crystal & space group & functional & result \\
\hline
cubic La2O3 & Ia-3 & r²SCAN & volume of the conventional unit cell 1474 Å³; number of formula units Z 16 \\
barium scandium iron oxide BaSc2FeO6 & R-3 & GGA-PBEsol & volume of the conventional unit cell (hexagonal axes, Z = 3) 390.3 Å³ \\
magnesium hafnium oxide MgHfO3 & R3c & r²SCAN & unit-cell volume (hexagonal axes, 30 atoms) 340.8 Å³ \\
Mo2S3Se & P-6m2 & PBE+D3(BJ) & volume of the conventional unit cell (12 atoms) 214.2 Å³ \\